compound	space group	method	result
RbKNa2Li12Si4O16	I4/m	r2SCAN meta-GGA	volume of the conventional unit cell (72 atoms) 755.3 Å³; volume per atom 10.49 Å³
PdCuAuZn	P4/nmm, #129	r2SCAN meta-GGA	unit cell volume (8 atoms) 114.3 Å³
ordered W$_{0.5}$Mo$_{0.5}$Si$_{0.25}$Ge$_{1.75}$	I4mm, #107	r2SCAN meta-GGA	cell volume 356.2 Å³; number of atoms in the cell 24
ZrWN	Cm, #8	DFT (PBEsol)	unit cell volume 242.2 Å³; number of atoms in the cell 18